r²SCAN+DMFT at 600 K predicts that cubic perovskite BaMoO3 has a magnetic ions' share of the states at the poorer edge of the gap by DMFT, taken as 0 if there is no gap or a wide band sets it of 0.00 %.